Simulation summary

A (101) slab of Cs5AgO2Te [P4/mmm] was studied in r²SCAN, where its surface ionization potential (IP) equals 2.01 eV.